Simulation summary

According to DFT (r2SCAN), BaSrSn [Pnma] has a unit cell volume (Z = 4) of 498.6 Å³.
At the r²SCAN+rVV10 level, KLaTe2 [R-3m] shows a unit cell volume (hexagonal axes, 12 atoms) of 461.8 Å³.
At the MACE-MPA-0 (machine-learned potential) level, GdNi4Si [Cmmm] shows a unit-cell volume (Z = 2) of 165.8 Å³ and a volume per atom of 13.82 Å³.
At the DFT (PBEsol) level, sulvanite (VCu3S4) shows a volume of the conventional unit cell of 150.6 Å³ and a number of formula units Z of 1.
According to DFT (r2SCAN), YbH2O2Cl [P2_1/m] has a cell volume (Z = 2) of 139.9 Å³.
According to DFT (r2SCAN), NiCeO3 [R-3c] (remark: not the ground state; doubtful) has a volume of the conventional unit cell (hexagonal axes) of 328.7 Å³ and a number of formula units Z of 6.
At the PET-OMat-S (machine-learned potential) level, ilmenite-type MgGeO3 [R-3] shows a conventional cell volume (hexagonal axes, Z = 6) of 303.0 Å³.
At the DFT (r2SCAN) level, Ga2Nb4N [Pbam] shows a cell volume (14 atoms) of 219.9 Å³ and a volume per atom of 15.71 Å³.
At the DFT (r2SCAN) level, HfTaC [Pnma] shows a conventional cell volume (Z = 4) of 179.2 Å³.
At the DFT (r2SCAN) level, Ag4LiI5 [R-3m] shows a volume of the unit cell (hexagonal axes) of 856.1 Å³, a number of formula units Z of 3 and a volume per atom of 28.54 Å³.
At the r²SCAN+U level, MgCu5O8 [I-4m2] shows a unit cell volume of 282.0 Å³ and a number of atoms in the cell of 28.
At the hybrid DFT (HSE06) level, MgCd3Ga5 [Fmm2] shows a volume of the conventional unit cell of 720.8 Å³ and a number of atoms in the cell of 36.